First-principles data

compound & symmetry & functional & result \\
\hline
InBa$_4$SbO$_8$ & #65 & DFT (r2SCAN) & minimum Sb–O interatomic distance 1.99 Å; minimum In–O interatomic distance 2.12 Å; minimum Ba–O interatomic distance 2.58 Å \\
S$_2$O$_6$I$_2$F$_2$ & #19 & r2SCAN+rVV10 & minimum S–O interatomic distance 1.42 Å; minimum S–F interatomic distance 1.56 Å; minimum I–O interatomic distance 2.10 Å \\
C11H9NO4 & P-1 & r2SCAN+rVV10 & minimum H–N interatomic distance 1.01 Å; minimum H–O interatomic distance 1.01 Å; minimum C–H interatomic distance 1.08 Å; minimum C–O interatomic distance 1.23 Å; minimum C–N interatomic distance 1.36 Å; nearest-neighbour C–C distance 1.38 Å \\
AgZr$_2$Ge$_2$ & #127 & DFT (r2SCAN) & nearest-neighbour Ge–Ge distance 2.47 Å; minimum Ag–Ge interatomic distance 2.72 Å; minimum Zr–Ge interatomic distance 2.73 Å \\
BiGa$_3$Au$_4$Sr$_2$ & #115 & DFT (r2SCAN) & minimum Au–Ga interatomic distance 2.51 Å; minimum Au–Bi interatomic distance 2.88 Å; minimum Sr–Au interatomic distance 3.43 Å \\
CuFeAu2O6 & C2/c & r2SCAN+U & minimum Cu–O interatomic distance 1.92 Å; minimum Fe–O interatomic distance 1.92 Å; minimum Au–O interatomic distance 1.95 Å \\
ScY & #8 & DFT (r2SCAN) & minimum Y–Sc interatomic distance 3.28 Å; nearest-neighbour Sc–Sc distance 3.29 Å \\
Sn$_2$Na$_2$KBr$_7$ & #44 & r2SCAN+rVV10 & minimum Sn–Br interatomic distance 2.81 Å; minimum Na–Br interatomic distance 2.92 Å; minimum K–Br interatomic distance 3.50 Å \\
Ni$_6$NbHf & #187 & DFT (r2SCAN) & nearest-neighbour Ni–Ni distance 2.44 Å; minimum Hf–Ni interatomic distance 2.58 Å; minimum Nb–Ni interatomic distance 2.58 Å \\
PuAc$_3$Rb$_3$S$_8$ & #166 & r2SCAN+rVV10 & minimum Pu–S interatomic distance 2.73 Å; minimum Ac–S interatomic distance 2.98 Å; minimum Rb–S interatomic distance 3.36 Å \\
MnMo$_8$Nb$_2$ & #12 & DFT (r2SCAN) & nearest-neighbour Mo–Mo distance 2.67 Å; minimum Mo–Mn interatomic distance 2.71 Å; minimum Nb–Mo interatomic distance 2.74 Å \\
Zn$_2$Cu$_2$La & #139 & DFT (r2SCAN) & minimum Cu–Zn interatomic distance 2.46 Å; minimum La–Cu interatomic distance 3.19 Å \\